| formula | symmetry | theory | result |
|---|---|---|---|
| C₁₆H₂₂O₁₄P₄Pr₂ | No. 2 | r²SCAN+rVV10 | mean net atomic charge of Pr from Bader analysis 2.37 e; mean net atomic charge of H from Bader analysis 0.22 e; mean net atomic charge of C from Bader analysis -0.19 e; mean net atomic charge of P from Bader analysis 3.65 e; mean net atomic charge of O from Bader analysis -1.50 e |
| Cs₂Sn₃Se₇ | No. 15 | r²SCAN+rVV10 | mean net atomic charge of Cs from Bader analysis 0.84 e; mean net atomic charge of Sn from Bader analysis 1.33 e; mean net atomic charge of Se from Bader analysis -0.81 e |
| YNb₆Sn₆ | No. 71 | r²SCAN | mean net atomic charge of Y from Bader analysis 1.61 e; mean net atomic charge of Nb from Bader analysis 0.48 e; mean net atomic charge of Sn from Bader analysis -0.75 e |
| Cs₅Bi₂At | No. 140 | r²SCAN+rVV10 | mean net atomic charge of Cs from Bader analysis 0.68 e; mean net atomic charge of Bi from Bader analysis -1.28 e; mean net atomic charge of At from Bader analysis -0.82 e |
| C₆H₄AgNO₂ | No. 14 | r²SCAN+rVV10 | mean net atomic charge of Ag from Bader analysis 0.63 e; mean net atomic charge of C from Bader analysis 0.45 e; mean net atomic charge of O from Bader analysis -1.24 e; mean net atomic charge of N from Bader analysis -1.30 e; mean net atomic charge of H from Bader analysis 0.11 e |
| La8Ga2Si | C2/m | r²SCAN | mean net atomic charge of La from Bader analysis 0.70 e; mean net atomic charge of Ga from Bader analysis -1.78 e; mean net atomic charge of Si from Bader analysis -2.00 e |
| Sr₂YNi₂AlO₇ | No. 46 | r²SCAN+U | mean net atomic charge of Sr from Bader analysis 1.60 e; mean net atomic charge of Y from Bader analysis 2.23 e; mean net atomic charge of Ni from Bader analysis 1.22 e; mean net atomic charge of Al from Bader analysis 2.55 e; mean net atomic charge of O from Bader analysis -1.49 e |
| Na₄Lu(CO₃)₃F | No. 9 | r²SCAN | mean net atomic charge of Na from Bader analysis 0.90 e; mean net atomic charge of Lu from Bader analysis 2.28 e; mean net atomic charge of C from Bader analysis 2.35 e; mean net atomic charge of O from Bader analysis -1.34 e; mean net atomic charge of F from Bader analysis -0.84 e |
| Ti2V2Mo | C2/m | r²SCAN | mean net atomic charge of Ti from Bader analysis 0.82 e; mean net atomic charge of V from Bader analysis -0.14 e; mean net atomic charge of Mo from Bader analysis -1.37 e |
| CaNi₂GeAs | No. 107 | r²SCAN | mean net atomic charge of Ca from Bader analysis 1.41 e; mean net atomic charge of Ni from Bader analysis -0.17 e; mean net atomic charge of Ge from Bader analysis -0.32 e; mean net atomic charge of As from Bader analysis -0.75 e |
| Ra2PtH4 | I4/mmm | r²SCAN | mean net atomic charge of Ra from Bader analysis 1.46 e; mean net atomic charge of Pt from Bader analysis -0.78 e; mean net atomic charge of H from Bader analysis -0.54 e |
| VO₂F | No. 57 | r²SCAN+rVV10 | mean net atomic charge of V from Bader analysis 2.33 e; mean net atomic charge of O from Bader analysis -0.87 e; mean net atomic charge of F from Bader analysis -0.60 e |
| Sr2PdSn2O8 | C2/m | r²SCAN | mean net atomic charge of Sr from Bader analysis 1.66 e; mean net atomic charge of Pd from Bader analysis 1.50 e; mean net atomic charge of Sn from Bader analysis 2.49 e; mean net atomic charge of O from Bader analysis -1.22 e |
| NiSi₃ | No. 11 | r²SCAN | mean net atomic charge of Ni from Bader analysis -0.86 e; mean net atomic charge of Si from Bader analysis 0.29 e |
| Sc₂Nb | No. 12 | r²SCAN | mean net atomic charge of Sc from Bader analysis 0.98 e; mean net atomic charge of Nb from Bader analysis -1.96 e |
| Ta₂PdSe₂S₄ | No. 12 | r²SCAN+rVV10 | mean net atomic charge of Pd from Bader analysis 0.21 e; mean net atomic charge of Ta from Bader analysis 2.02 e; mean net atomic charge of Se from Bader analysis -0.53 e; mean net atomic charge of S from Bader analysis -0.80 e |
| HfTiCo₂Cu₂Al₂ | No. 115 | r²SCAN | mean net atomic charge of Hf from Bader analysis 1.44 e; mean net atomic charge of Ti from Bader analysis 1.34 e; mean net atomic charge of Co from Bader analysis -1.45 e; mean net atomic charge of Cu from Bader analysis -1.22 e; mean net atomic charge of Al from Bader analysis 1.28 e |
| Sc8PtIn3 | P63mc | r²SCAN | mean net atomic charge of Sc from Bader analysis 1.35 e; mean net atomic charge of Pt from Bader analysis -3.46 e; mean net atomic charge of In from Bader analysis -2.44 e |
| Tl₂BaTa₂O₇ | No. 139 | r²SCAN | mean net atomic charge of Tl from Bader analysis 0.77 e; mean net atomic charge of Ba from Bader analysis 1.58 e; mean net atomic charge of Ta from Bader analysis 2.98 e; mean net atomic charge of O from Bader analysis -1.30 e |
| Sr₂Au₄ZnGe₃ | No. 115 | r²SCAN | mean net atomic charge of Sr from Bader analysis 1.44 e; mean net atomic charge of Au from Bader analysis -0.88 e; mean net atomic charge of Zn from Bader analysis 0.36 e; mean net atomic charge of Ge from Bader analysis 0.09 e |
| Sr₂UNpS₆ | No. 14 | r²SCAN+rVV10 | mean net atomic charge of Sr from Bader analysis 1.57 e; mean net atomic charge of U from Bader analysis 2.13 e; mean net atomic charge of Np from Bader analysis 2.04 e; mean net atomic charge of S from Bader analysis -1.22 e |
| V | No. 70 | r²SCAN | mean net atomic charge of V from Bader analysis 0.00 e |
| Eu2Pb | Pnma | r²SCAN | mean net atomic charge of Eu from Bader analysis 1.05 e; mean net atomic charge of Pb from Bader analysis -2.10 e |
| TeSO₄ | No. 46 | r²SCAN | mean net atomic charge of Te from Bader analysis 2.53 e; mean net atomic charge of S from Bader analysis 2.62 e; mean net atomic charge of O from Bader analysis -1.29 e |
| Sc₃Ru₂Si₃ | No. 63 | r²SCAN | mean net atomic charge of Sc from Bader analysis 1.58 e; mean net atomic charge of Ru from Bader analysis -1.49 e; mean net atomic charge of Si from Bader analysis -0.58 e |
| Sc₂GaGe | No. 38 | r²SCAN | mean net atomic charge of Sc from Bader analysis 1.49 e; mean net atomic charge of Ga from Bader analysis -1.30 e; mean net atomic charge of Ge from Bader analysis -1.68 e |
| K₂Zn₆O₇ | No. 136 | r²SCAN | mean net atomic charge of K from Bader analysis 0.83 e; mean net atomic charge of Zn from Bader analysis 1.26 e; mean net atomic charge of O from Bader analysis -1.31 e |
| RbCaVS₄ | No. 11 | r²SCAN+rVV10 | mean net atomic charge of Rb from Bader analysis 0.84 e; mean net atomic charge of Ca from Bader analysis 1.54 e; mean net atomic charge of V from Bader analysis 1.60 e; mean net atomic charge of S from Bader analysis -1.00 e |
| SrCa₇Mn₆Ti₂O₂₄ | No. 38 | r²SCAN+U | mean net atomic charge of Sr from Bader analysis 1.60 e; mean net atomic charge of Ca from Bader analysis 1.61 e; mean net atomic charge of Mn from Bader analysis 2.02 e; mean net atomic charge of Ti from Bader analysis 2.37 e; mean net atomic charge of O from Bader analysis -1.24 e |
| K₂Sr(SeO₄)₂ | No. 166 | r²SCAN | mean net atomic charge of K from Bader analysis 0.89 e; mean net atomic charge of Sr from Bader analysis 1.72 e; mean net atomic charge of Se from Bader analysis 2.96 e; mean net atomic charge of O from Bader analysis -1.18 e |
| LaNiGe2 | Cmcm | r²SCAN | mean net atomic charge of La from Bader analysis 1.51 e; mean net atomic charge of Ni from Bader analysis -0.45 e; mean net atomic charge of Ge from Bader analysis -0.53 e |
| BaScIn | P4/nmm | r²SCAN | mean net atomic charge of Ba from Bader analysis 1.12 e; mean net atomic charge of Sc from Bader analysis 1.35 e; mean net atomic charge of In from Bader analysis -2.46 e |